Tl$_2$Sc$_2$HfTe$_6$ (C2/m, no. 12) was studied in r2SCAN+rVV10, where its energy above hull equals 16 meV/atom, its cohesive energy equals 4.20 eV/atom, its density equals 6.63 g/cm³ and its formation energy with spin-orbit coupling equals -1.006 eV/atom.
Li$_3$Al$_2$VO$_6$ (C2/m, no. 12) was studied in r2SCAN+U, where its energy above hull equals 21 meV/atom and its density equals 3.66 g/cm³.
Within r²SCAN, Tl$_3$BS$_3$ (P2$_1$/m, no. 11) is found to have an energy above hull of 0.0 meV/atom, a cohesive energy of 3.56 eV/atom, a density of 6.57 g/cm³ and a formation energy with spin-orbit coupling of -0.462 eV/atom.
Within r2SCAN+U+rVV10, NaFe$_2$I$_2$Br$_6$ (P$\bar{1}$, no. 2) is found to have an energy above hull of 135 meV/atom, a density of 3.60 g/cm³ and a formation energy with spin-orbit coupling of -0.664 eV/atom.
Within r2SCAN+rVV10, K$_2$BaSbH (P4/mmm, no. 123) is found to have an energy above hull of 12 meV/atom, a cohesive energy of 2.57 eV/atom, a density of 3.67 g/cm³ and a formation energy with spin-orbit coupling of -0.729 eV/atom.
RbPH2Cl8 (P-1) was studied in r2SCAN+rVV10, where its energy above hull equals 23 meV/atom, its cohesive energy equals 2.63 eV/atom and its density equals 2.45 g/cm³.
Within r2SCAN+rVV10, Li$_2$HgPuCl$_8$ (P2/m, no. 10) is found to have an energy above hull of 40 meV/atom, a cohesive energy of 3.29 eV/atom, a density of 4.24 g/cm³ and a formation energy with spin-orbit coupling of -1.784 eV/atom.
Within r²SCAN, Rb6Cu2O5 (Cm) is found to have an energy above hull of 35 meV/atom, a cohesive energy of 3.15 eV/atom and a density of 4.22 g/cm³.
Within r²SCAN, Ba$_2$ZnNpO$_6$ (Fm$\bar{3}$m, no. 225) is found to have an energy above hull of 0.0 meV/atom, a cohesive energy of 5.64 eV/atom, a density of 7.65 g/cm³ and a formation energy with spin-orbit coupling of -2.971 eV/atom.
K$_{11}$Cd$_2$Sb$_5$ (P$\bar{1}$, no. 2) was studied in r2SCAN+rVV10, where its energy above hull equals 0.0 meV/atom, its cohesive energy equals 2.06 eV/atom, its density equals 3.08 g/cm³ and its formation energy with spin-orbit coupling equals -0.570 eV/atom.
Within r2SCAN+rVV10, C$_{22}$H$_{16}$N$_2$O$_{12}$ (P$\bar{1}$, no. 2) is found to have an energy above hull of 184 meV/atom, a cohesive energy of 5.31 eV/atom and a density of 1.75 g/cm³.
RbNa$_2$VO$_4$ (I$\bar{4}$2m, no. 121) was studied in r²SCAN, where its energy above hull equals 8 meV/atom, its cohesive energy equals 4.72 eV/atom and its density equals 3.27 g/cm³.
NiAsO$_3$ (P1, no. 1) was studied in r2SCAN+U, where its energy above hull equals 55 meV/atom and its density equals 5.02 g/cm³.
Within r2SCAN+rVV10, CuIn$_2$AsTe$_2$ (I$\bar{4}$m2, no. 119) is found to have an energy above hull of 2 meV/atom, a cohesive energy of 3.25 eV/atom, a density of 5.90 g/cm³ and a formation energy with spin-orbit coupling of -0.335 eV/atom.
Within r2SCAN+U+rVV10, TlVI$_4$ (P$\bar{1}$, no. 2) is found to have an energy above hull of 51 meV/atom, a density of 5.68 g/cm³ and a formation energy with spin-orbit coupling of -0.548 eV/atom.
Within r2SCAN+U, NbV$_2$O$_6$ (P1, no. 1) is found to have an energy above hull of 69 meV/atom and a density of 4.69 g/cm³.
Within r²SCAN, NbP2O7 (P21) is found to have an energy above hull of 16 meV/atom, a cohesive energy of 5.80 eV/atom and a density of 3.14 g/cm³.
Within r2SCAN+U, h-LuMnO$_3$ (P6$_3$cm, no. 185) is found to have an energy above hull of 0.0 meV/atom and a density of 7.72 g/cm³.
KTaS4 (C2/c) was studied in r2SCAN+rVV10, where its energy above hull equals 49 meV/atom, its cohesive energy equals 4.66 eV/atom, its density equals 3.75 g/cm³ and its formation energy with spin-orbit coupling equals -1.059 eV/atom.
SrPrCuTe3 (Cmcm) was studied in r2SCAN+rVV10 (remark: 4f levels left out), where its energy above hull equals 26 meV/atom, its density equals 6.02 g/cm³ and its formation energy with spin-orbit coupling equals -1.401 eV/atom.
Ag2Sb2S5 (P-1) was studied in r²SCAN, where its energy above hull equals 100 meV/atom, its cohesive energy equals 2.98 eV/atom, its density equals 4.64 g/cm³ and its formation energy with spin-orbit coupling equals -0.128 eV/atom.
Ca$_3$Fe$_7$Si$_6$O$_{24}$ (P1, no. 1) was studied in r2SCAN+U, where its energy above hull equals 25 meV/atom and its density equals 4.17 g/cm³.
Within r²SCAN, SrCa$_2$CuF$_8$ (P$\bar{1}$, no. 2) is found to have an energy above hull of 57 meV/atom, a cohesive energy of 5.00 eV/atom and a density of 3.82 g/cm³.
Within r2SCAN+rVV10, C$_6$H$_9$Cl$_3$O$_3$ (P2$_1$, no. 4) is found to have an energy above hull of 253 meV/atom, a cohesive energy of 4.24 eV/atom and a density of 1.63 g/cm³.